Hf2Ir3Mg (#123)
functional: r2SCAN meta-GGA
real dielectric function ε_1(633 nm): 0.72
imaginary part of the dielectric function at 633 nm: 22